Task: estimate the PET-OMat-S (machine-learned potential) result for Co3Ni3In2 (R3m, #160).
Answer: c11 215.4 GPa, c12 123.0 GPa, c13 100.2 GPa, c33 248.7 GPa and c44 19.00 GPa

Task: estimate the r2SCAN+U result for NiCr2O4 (nickel chromite) (Fd-3m, #227) (remark: in the listed cell's axes, as a mean over any domains of the calculated Imma structure).
Answer: c11 261 GPa, c12 163 GPa, c13 163 GPa, c33 261 GPa, c44 80.0 GPa and c66 80.0 GPa
Experiment gives NiCr2O4 (Fd-3m) a C11 of 252 GPa (spinel), a C12 of 140 GPa (spinel) and a C44 of 83.5 GPa (spinel).

Task: estimate the SevenNet-0 (machine-learned potential) result for RuNi2AgCu4 (R-3m, #166).
Answer: c11 226.2 GPa, c12 138.3 GPa, c13 106.9 GPa, c33 212.4 GPa and c44 21.36 GPa

Task: estimate the PBEsol result for TiV5C3 (R3, #146) (remark: doubtful: the cell is unstable against strain in DFT).
Answer: c11 438.4 GPa, c12 132.6 GPa, c13 93.25 GPa, c33 436.1 GPa and c44 -65.02 GPa

Q: What does SevenNet-l3i5 (machine-learned potential) give for Y2In2S (R-3m, #166)?
A: The c11 is 66.47 GPa, the c12 is 24.54 GPa, the c13 is 50.20 GPa, the c33 is 127.8 GPa and the c44 is -3.23 GPa.

Task: estimate the PET-OMat-S (machine-learned potential) result for Ga2Al3As4N (R3m, #160) (remark: doubtful: the cell is unstable against strain in DFT).
Answer: c11 59.21 GPa, c12 108.3 GPa, c13 37.16 GPa, c33 161.5 GPa and c44 29.76 GPa

Task: estimate the LDA result for Ba4C3F (Pm-3m, #221) (remark: doubtful: the cell is unstable against strain in DFT).
Answer: c11 24.57 GPa, c12 66.93 GPa and c44 21.90 GPa

Q: What does PBEsol give for NaKSeS (P3m1) (remark: doubtful: the cell is unstable against strain in DFT)?
A: The c11 is 36.02 GPa, the c12 is 31.00 GPa, the c13 is -0.76 GPa, the c33 is 57.81 GPa and the c44 is -100.8 GPa.